DFT results

r2SCAN gives NdIr3B2 in P6/mmm, No. 191 a plasma energy of 4.28 eV, a root-mean-square Fermi velocity of 5.21 ×10⁵ m/s, a λ × ρ0 of 15.7 ×10⁻¹⁶ Ω m², a minimum unscreened plasma frequency of 3.53 eV, a maximum plasma frequency of 5.47 eV and an electrical resistivity times electron mean free path (ρ·λ) for transport along the best axis of 9.38 ×10⁻¹⁶ Ω m².
r2SCAN predicts that ScNiRh in Imma, No. 74 has a plasma energy of 3.98 eV, a root-mean-square Fermi velocity of 2.94 ×10⁵ m/s, a λ × ρ0 of 10.3 ×10⁻¹⁶ Ω m², a minimum unscreened plasma frequency of 3.77 eV, a maximum plasma frequency of 4.13 eV and an electrical resistivity times electron mean free path (ρ·λ) for transport along the best axis of 8.88 ×10⁻¹⁶ Ω m².
r2SCAN gives Sc2Ti4Al3N3 in C2/c, No. 15 a plasma energy of 2.33 eV, a root-mean-square Fermi velocity of 2.74 ×10⁵ m/s, a λ × ρ0 of 26.9 ×10⁻¹⁶ Ω m², a minimum unscreened plasma frequency of 1.61 eV, a maximum plasma frequency of 2.86 eV and an electrical resistivity times electron mean free path (ρ·λ) for transport along the best axis of 19.0 ×10⁻¹⁶ Ω m².
r2SCAN predicts that LuAu3Al7 in R-3c, No. 167 has a plasma energy of 3.52 eV, a root-mean-square Fermi velocity of 6.80 ×10⁵ m/s, a λ × ρ0 of 28.6 ×10⁻¹⁶ Ω m², a minimum unscreened plasma frequency of 2.15 eV, a maximum plasma frequency of 4.03 eV and an electrical resistivity times electron mean free path (ρ·λ) for transport along the best axis of 22.5 ×10⁻¹⁶ Ω m².
r2SCAN gives Ca2Rh2Bi in C2/c, No. 15 a plasma energy of 2.48 eV, a root-mean-square Fermi velocity of 4.32 ×10⁵ m/s, a λ × ρ0 of 37.8 ×10⁻¹⁶ Ω m², a minimum unscreened plasma frequency of 1.76 eV, a maximum plasma frequency of 3.29 eV and an electrical resistivity times electron mean free path (ρ·λ) for transport along the best axis of 24.4 ×10⁻¹⁶ Ω m².
r2SCAN+rVV10 gives Ag2BiCl6 in P42/mnm, No. 136 a plasma energy of 1.33 eV, a root-mean-square Fermi velocity of 2.00 ×10⁵ m/s, a λ × ρ0 of 61.5 ×10⁻¹⁶ Ω m², a minimum unscreened plasma frequency of 0.47 eV, a maximum plasma frequency of 1.59 eV and an electrical resistivity times electron mean free path (ρ·λ) for transport along the best axis of 43.5 ×10⁻¹⁶ Ω m².
r2SCAN+rVV10 predicts that La6GeBi2Te3 in C2/m, No. 12 has a plasma energy of 3.12 eV, a root-mean-square Fermi velocity of 5.89 ×10⁵ m/s, a λ × ρ0 of 30.6 ×10⁻¹⁶ Ω m², a minimum unscreened plasma frequency of 3.04 eV, a maximum plasma frequency of 3.19 eV and an electrical resistivity times electron mean free path (ρ·λ) for transport along the best axis of 28.9 ×10⁻¹⁶ Ω m².
r2SCAN predicts that SrCoZnGe2 in I-4m2 has a plasma energy of 1.91 eV, a root-mean-square Fermi velocity of 3.17 ×10⁵ m/s, a λ × ρ0 of 44.6 ×10⁻¹⁶ Ω m², a minimum unscreened plasma frequency of 1.76 eV, a maximum plasma frequency of 2.18 eV and an electrical resistivity times electron mean free path (ρ·λ) for transport along the best axis of 34.4 ×10⁻¹⁶ Ω m².